Simulation summary

At the DFT-r2SCAN level, TiAu4 [I4/m] shows a volume of the unit cell (Z = 2) of 169.9 Å³. According to DFT-PBEsol, Hf₂Ti₂Mn₃Ir [Pmmm, orthorhombic] has a cell volume V of 115.8 Å³ and a number of atoms in the cell of 8. At the PBEsol+SOC level, Mg₂Pd₃Sn [P3̄m1, trigonal] shows a unit-cell volume of 96.93 Å³ and a number of atoms in the cell of 6. According to DFT-r2SCAN, K₂Zr₃N₄Te [P4/nmm, tetragonal] has a cell volume V (Z = 2) of 398.8 Å³. According to r2SCAN+D3(BJ)-ATM, SrLa2S2H4 [I4/mmm] has a unit cell volume of 313.3 Å³ and a number of formula units Z of 2. According to DFT (LDA), CsCl₃ [R3̄m, rhombohedral] has a unit-cell volume (hexagonal axes) of 337.3 Å³ and a number of atoms in the cell of 12. At the DFT-r2SCAN level, Ga₂Hf₂O₇ [C2/m, monoclinic] shows a volume of the conventional unit cell of 272.9 Å³ and a number of atoms in the cell of 22. According to DFT-PBEsol, InPbI₂Br [Cm, monoclinic] has a cell volume V of 781.4 Å³ and a number of formula units Z of 4. According to PET-OMAD-S (machine-learned potential), rock-salt gallium nitride has a unit cell volume (8 atoms) of 75.29 Å³. At the DFT-r2SCAN level, SrLaZn₂Sb₂ [P3̄m1, trigonal] shows a cell volume of 163.6 Å³, a number of atoms in the cell of 6 and a volume per atom of 27.26 Å³. According to OFR2, NiAgCuAl₅ [P3m1, trigonal] has a unit-cell volume of 118.5 Å³ and a number of formula units Z of 1. At the DFT-r2SCAN level, TiZrWN₃ [P6̄, hexagonal] shows a unit cell volume of 63.87 Å³, a number of atoms in the cell of 6 and a volume per atom of 10.64 Å³. At the DFT-PBE level, Sr₂BiNbO₆ [P4/mmm, tetragonal] shows a unit-cell volume (10 atoms) of 155.9 Å³ and a volume per atom of 15.59 Å³. According to DFT-r2SCAN, Ta₃V₂C₅ [C2/m, monoclinic] has a cell volume of 207.9 Å³ and a number of formula units Z of 2. According to WC, MgHgSi2P4 [I-4] has a conventional cell volume of 337.5 Å³ and a number of formula units Z of 2. According to PET-OMAD-S+D3(BJ) (machine-learned potential), GeGaAsTe [P3m1, trigonal] (remark: doubtful: it relaxed to a cell whose proportions differ from the given one's by over 8%) has a cell volume V (4 atoms) of 97.41 Å³. According to MACE-MPA-0 (machine-learned potential), MgZn3Zr4Rh4 [I4mm] has a unit-cell volume of 408.0 Å³ and a number of atoms in the cell of 24. According to DFT-r2SCAN, Sn₄SbTe₂ [R3̄m, rhombohedral] has a unit-cell volume (hexagonal axes, Z = 12) of 2790 Å³ and a volume per atom of 33.21 Å³. According to DFT-r2SCAN, La₃Mg₄Ir₄ [Immm, orthorhombic] has a unit-cell volume of 471.9 Å³, a number of atoms in the cell of 22 and a volume per atom of 21.45 Å³. According to DFT-PBE, PbFI [P4/nmm, tetragonal] has a unit cell volume of 180.1 Å³ and a number of formula units Z of 2. At the rVV10 level, CuC2N2Te2 [P-1] shows a conventional cell volume (Z = 1) of 150.9 Å³ and a volume per atom of 21.56 Å³. According to DFT-PBEsol, LaCoInGaBi [P1, triclinic] has a unit cell volume of 354.8 Å³ and a number of formula units Z of 3. At the DFT-PBEsol level, TiTaCN [R3̄m, rhombohedral] shows a cell volume (hexagonal axes) of 245.3 Å³ and a number of formula units Z of 6. At the DFT-PBEsol level, SrPb2Te3 [Immm] shows a unit-cell volume of 413.5 Å³ and a number of formula units Z of 2. According to DFT-r2SCAN, NiAgAl₂ [Fm3̄m, cubic] has a unit cell volume of 221.1 Å³ and a number of formula units Z of 4. According to DFT-PBEsol, zirconium diselenide (ZrSe₂) [P4₂/nmc, tetragonal] has a cell volume V (Z = 2) of 139.7 Å³. According to DFT-PBEsol, Ge₇Sb [R3m, rhombohedral] has a unit cell volume (hexagonal axes) of 481.8 Å³, a number of atoms in the cell of 24 and a volume per atom of 20.08 Å³. According to DFT-PBE, Sr₄Hf₂ZrNbO₁₂ [I4/mmm, tetragonal] has a volume of the unit cell (40 atoms) of 563.1 Å³. At the DFT-r2SCAN level, In₂Al₂N₃As [Cmm2, orthorhombic] shows a unit cell volume (16 atoms) of 246.5 Å³. According to r2SCAN+U, CeTm₂O₄ [R3̄m, rhombohedral] has a unit cell volume (hexagonal axes) of 1152 Å³ and a number of formula units Z of 12. At the DFT-PBEsol level, ordered Ba₀.₅Ca₀.₅HfO₃ [Fm3̄m, cubic] shows a conventional cell volume (40 atoms) of 555.8 Å³. According to DFT-r2SCAN, HgTe [P3221] has a volume of the unit cell of 196.6 Å³ and a number of atoms in the cell of 6.